First-principles data

Crystal, Symmetry, Case, Functional, Plasma energy of the free electrons [eV]
ZnBaSbP, P4/nmm, -, "r2SCAN, from the optical spectrum", 4.54
B19 WIr, Pmma, "wavelength: 1000, thickness: 10", "r2SCAN, from the optical spectrum", 6.69
Zn5CuPd3, P-31m, -, "r2SCAN, from the optical spectrum", 8.10
La2BiO2, I4/mmm, -, "r2SCAN, from the optical spectrum", 4.14
Cr2U2C3, C2/m, "wavelength: 633, thickness: 10", "PBEsol, from the optical spectrum", 2.25
Bi3AsSe2, C2/c, "wavelength: 555, thickness: 200", "PBEsol, from the optical spectrum", 6.42
Ca2Ni7, R-3m, -, "r2SCAN, from the optical spectrum", 3.07
HfGeTe, P4/nmm, -, "r2SCAN, from the optical spectrum", 2.90